Calculated properties

According to r2SCAN+rVV10, Zr5Sb3I [P63/mcm, no. 193] has a mass per unit volume of 7.77 g/cm3, an E_compound − E_competing phases of 255 meV/atom, a cohesive energy of 5.04 eV atom⁻¹ and an electronic DOS g(E_F) of 0.49 per eV per atom.
According to PBE, ruthenium (0001) with an overlayer of platinum (strain −1.5%, temperature 50 °C, pressure 100 Pa) (remark: counted from water less hydrogen) has an energy of adsorbed oxygen of 1.93 eV.
According to r2SCAN meta-GGA, Li2CuSn [F-43m, no. 216] has a c44 of 58.73 GPa, a ν_VRH of 0.230, a longitudinal sound speed in the polycrystalline material of 4.484 km/s, a speed of sound (shear waves, polycrystal) of 2.655 km/s and a Debye temperature Θ_D from the average sound velocity of 351.8 K.
At the rev-vdW-DF2 level, I [Cmcm, no. 63] shows a net magnetization of 0.00 μB/atom.
According to PBE+U, Mg3CoO4 [Pm-3m] has an average volume per atom of 9.7 A^3/atom.
According to r2SCAN+rVV10, Si2H5O(OH) [P21, no. 4] has an E_f of -0.80 eV atom⁻¹.
According to vdW-DF2, PtAl3 [P-6m2, no. 187] has a calculated band gap of 0.00 eV.
At the DFT (PBE) level, CaCdO2 [P4/mmm, no. 123] (+1.2% biaxial strain in the (001) plane) (remark: without LO-TO splitting) shows a highest optical phonon frequency at Γ of 388 1/cm.